First-principles data

With r2SCAN+rVV10, we obtain for the Ti (0001)/WSSe monolayer (Se side down) junction a unrelaxed work of separation of 1.53 J/m², a spacing of 2.38 Å, a work function of the contact of 4.65 eV and a change of vacuum level on adding the sheet of 0.213 eV.
With r2SCAN meta-GGA, we obtain for La2Bi4O9 (space group C2) (remark: signs depend on the cell's orientation) an electrons' part of the Pockels coefficient (r43) of 0.37 pm/V, an electrons' part of the Pockels coefficient (r22) of 1.68 pm/V, an electrons' part of the Pockels coefficient (r63) of -0.17 pm/V, an electrons' part of the Pockels coefficient (r32) of 0.35 pm/V, an electrons' part of the Pockels coefficient (r61) of 0.30 pm/V and an electrons' part of the Pockels coefficient (r12) of 0.31 pm/V.
With HSE06 hybrid DFT, we obtain for As on Ga's site in Ga2Al2As2O9 (space group Pbam) (remark: further charges may be stable) a transition level above valence band (+2/0) of 2.01 eV, a transition level below conduction band (+2/0) of 2.98 eV, a transition level above valence band (0/-1) of 4.17 eV, a transition level below conduction band (0/-1) of 0.83 eV, a transition level above valence band (-1/-4) of 4.42 eV and a transition level below conduction band (-1/-4) of 0.57 eV.
Calculations on Ti2Ta3Ru intermetallic (space group P63/mmc) with r2SCAN meta-GGA yield a wavelength (dip in reflectance) of 400 nm and a reflectance (dip in reflectance) of 48 %.
With r2SCAN with HSE06 band edges, we obtain for Ba on the Ag site in barium silver palladium fluoride BaAg2PdF6 (space group C2/m) (remark: further charges may be stable) a unpaired electrons (charge +1) of 0.00 and a unpaired electrons (charge 0) of 1.
Calculations on MgAg8Sn2 intermetallic (space group C2/m) with r2SCAN meta-GGA yield a permittivity at 633 nm (ε1) of -20 and a permittivity at 633 nm (ε2) of 20.
With HSE06 with spin–orbit coupling, we obtain for n-type conduction in Ruddlesden-Popper Ba3Zr2S7 (space group I4/mmm) a highest power factor over relaxation time (300 K) of 6.3 ×10¹⁰ W/(m K² s), a highest power factor over relaxation time (600 K) of 16 ×10¹⁰ W/(m K² s) and a highest power factor over relaxation time (900 K) of 24 ×10¹⁰ W/(m K² s).
With r2SCAN meta-GGA, we obtain for CaLu2O4 (space group Pnma) a lattice thermal conductivity in its best direction at 300 K by the Boltzmann equation in r2SCAN of 5.08 W/(m K).
With r2SCAN meta-GGA, we obtain for the Ru 3d core level of Y3RuO7 (space group C2221) (reference: ruthenium, in space group 194) an initial state part of the shift of 1.26 eV.
Calculations on F vacancy in CsSbF4 (space group Pbam) (site 4g at 0.11 0.72 0) with DD-RSH-CAM yield a transition level above valence band (+1/-1) of 5.47 eV and a transition level below conduction band (+1/-1) of 2.65 eV.
Calculations on the lanthanum gold nitride La3AuN (space group Pnma) with r2SCAN+rVV10 yield an energy of formation of -1.04 eV/atom.
Calculations on monoclinic Rb2KYF6 with r2SCAN meta-GGA yield an elastic constant (C46) of -2.0 GPa.
With AM05, we obtain for Ga6AlInAs6Sb2 (space group Pm) (remark: doubtful: it includes the strain energy of another functional's geometry) an energy of formation of -0.26 eV/atom.
With BEEF-vdW, we obtain for InSbSeTe2 (space group C2/m) (+3% uniaxial strain along [010]) an energy relative to the unstrained cell of 3.828 meV/atom and a uniaxial stress, positive in tension of 1.227 GPa.
With RPBE, we obtain for a (211)-oriented surface of titanium palladium germanide Ti6PdGe (space group Pm-3) an adsorption energy of N by RPBE of -2.67 eV.
Calculations on a Pr-on-In substitution in indium aluminum nitride InAlN2 (space group Pmc21) (in equilibrium with the phases into which the crystal would decompose) with r2SCAN with HSE06 band edges yield a formation energy with Fermi level at valence band top (charge +1) of 1.00 eV and a formation energy with Fermi level at valence band top (charge 0) of 1.16 eV.